Calculated properties

| formula | symmetry | functional | result |
|---|---|---|---|
| CaAgZn4 | F-43m | r2SCAN | convex hull distance ΔE_hull 69 meV atom⁻¹; cohesive energy 1.99 eV/atom; electronic DOS g(EF) 0.43 per eV per atom; Sommerfeld parameter γ from the bare DOS at EF 6.06 mJ/(mol K²); theoretical density 6.67 g/cm³ |
| Mg11Ag4Zn9 | Cmmm | r2SCAN | convex hull distance ΔE_hull 88 meV atom⁻¹; cohesive energy 1.90 eV/atom; electronic DOS g(EF) 0.28 per eV per atom; Sommerfeld parameter γ from the bare DOS at EF 15.8 mJ/(mol K²); theoretical density 5.05 g/cm³ |
| orthorhombic Y2Co3Ge5 | Ibam | r2SCAN | convex hull distance ΔE_hull 0.0 meV atom⁻¹; cohesive energy 4.71 eV/atom; electronic DOS g(EF) 0.47 per eV per atom; Sommerfeld parameter γ from the bare DOS at EF 11.1 mJ/(mol K²); theoretical density 7.40 g/cm³ |
| tetragonal Mg5Ga2Sn | I4/mcm | r2SCAN | convex hull distance ΔE_hull 60 meV atom⁻¹; cohesive energy 2.33 eV/atom; electronic DOS g(EF) 0.37 per eV per atom; Sommerfeld parameter γ from the bare DOS at EF 7.04 mJ/(mol K²); theoretical density 3.68 g/cm³; formation energy per atom including spin-orbit coupling -0.139 eV/atom |
| orthorhombic La6Y5Mg | Immm | r2SCAN | convex hull distance ΔE_hull 51 meV atom⁻¹; cohesive energy 3.80 eV/atom; electronic DOS g(EF) 1.05 per eV per atom; Sommerfeld parameter γ from the bare DOS at EF 29.8 mJ/(mol K²); theoretical density 5.14 g/cm³ |
| tetragonal Eu2MoO4(AsO4) | I-4 | r2SCAN | convex hull distance ΔE_hull 0.0 meV atom⁻¹; cohesive energy 5.56 eV/atom; electronic DOS g(EF) 0.89 per eV per atom; Sommerfeld parameter γ from the bare DOS at EF 25.1 mJ/(mol K²); theoretical density 6.35 g/cm³ |
| orthorhombic Y2NiPtGa4 | Amm2 | r2SCAN | convex hull distance ΔE_hull 19 meV atom⁻¹; cohesive energy 4.58 eV/atom; electronic DOS g(EF) 0.36 per eV per atom; Sommerfeld parameter γ from the bare DOS at EF 6.80 mJ/(mol K²); theoretical density 8.30 g/cm³; formation energy per atom including spin-orbit coupling -0.841 eV/atom |
| RhPtAl2 | I4/mmm | r2SCAN | convex hull distance ΔE_hull 59 meV atom⁻¹; cohesive energy 5.66 eV/atom; electronic DOS g(EF) 0.24 per eV per atom; Sommerfeld parameter γ from the bare DOS at EF 2.28 mJ/(mol K²); theoretical density 10.6 g/cm³; formation energy per atom including spin-orbit coupling -1.065 eV/atom |
| tetragonal Pd5AuTe | P4/mmm | r2SCAN | convex hull distance ΔE_hull 3 meV atom⁻¹; cohesive energy 3.94 eV/atom; electronic DOS g(EF) 0.46 per eV per atom; Sommerfeld parameter γ from the bare DOS at EF 7.70 mJ/(mol K²); theoretical density 11.81 g/cm³; formation energy per atom including spin-orbit coupling -0.191 eV/atom |
| orthorhombic Ba2Pd5As4 | Fmmm | r2SCAN | convex hull distance ΔE_hull 64 meV atom⁻¹; cohesive energy 4.02 eV/atom; electronic DOS g(EF) 0.38 per eV per atom; Sommerfeld parameter γ from the bare DOS at EF 10.0 mJ/(mol K²); theoretical density 7.71 g/cm³ |
| rhombohedral Sc4Rh2AgIn | R-3m | r2SCAN | convex hull distance ΔE_hull 95 meV atom⁻¹; cohesive energy 4.69 eV/atom; electronic DOS g(EF) 0.54 per eV per atom; Sommerfeld parameter γ from the bare DOS at EF 10.24 mJ/(mol K²); theoretical density 6.74 g/cm³ |
| CoZnSn | P21/m | r2SCAN | convex hull distance ΔE_hull 93 meV atom⁻¹; cohesive energy 3.10 eV/atom; electronic DOS g(EF) 0.39 per eV per atom; Sommerfeld parameter γ from the bare DOS at EF 2.76 mJ/(mol K²); theoretical density 8.08 g/cm³; formation energy per atom including spin-orbit coupling 0.055 eV/atom |
| monoclinic LaPd3Ge2 | C2/m | r2SCAN | convex hull distance ΔE_hull 0.0 meV atom⁻¹; cohesive energy 4.83 eV/atom; electronic DOS g(EF) 0.44 per eV per atom; Sommerfeld parameter γ from the bare DOS at EF 6.24 mJ/(mol K²); theoretical density 9.01 g/cm³ |
| monoclinic TiPdSi | P2_1/m | r2SCAN | convex hull distance ΔE_hull 10 meV atom⁻¹; cohesive energy 5.34 eV/atom; electronic DOS g(EF) 0.37 per eV per atom; Sommerfeld parameter γ from the bare DOS at EF 2.64 mJ/(mol K²); theoretical density 6.85 g/cm³ |
| tetragonal BaAu6Ge2 | P4/mmm | r2SCAN | convex hull distance ΔE_hull 51 meV atom⁻¹; cohesive energy 3.66 eV/atom; electronic DOS g(EF) 0.29 per eV per atom; Sommerfeld parameter γ from the bare DOS at EF 6.12 mJ/(mol K²); theoretical density 13.11 g/cm³; formation energy per atom including spin-orbit coupling -0.288 eV/atom |
| tetragonal Np2Pt2In | P4/mbm | r2SCAN | convex hull distance ΔE_hull 7 meV atom⁻¹; cohesive energy 5.47 eV/atom; electronic DOS g(EF) 0.69 per eV per atom; Sommerfeld parameter γ from the bare DOS at EF 8.10 mJ/(mol K²); theoretical density 14.16 g/cm³; formation energy per atom including spin-orbit coupling -0.911 eV/atom |